Simulation summary

## ScIr$_4$B in P6/mmm, #191
r2SCAN results
E_above_hull: 265 meV atom⁻¹
E$_{coh}$: 6.86 eV/atom
total DOS at the Fermi energy: 0.70 per eV per atom
γ$_{bare}$: 9.96 mJ/(mol K²)
density: 15.34 g cm⁻³
DFT+SOC formation energy: -0.406 eV/atom

## Ba$_2$YPd$_4$Sn$_3$ in P$\bar{4}$m2, #115
r2SCAN results
E_above_hull: 68 meV atom⁻¹
E$_{coh}$: 4.23 eV/atom
total DOS at the Fermi energy: 0.52 per eV per atom
γ$_{bare}$: 12.4 mJ/(mol K²)
density: 7.56 g cm⁻³
DFT+SOC formation energy: -0.792 eV/atom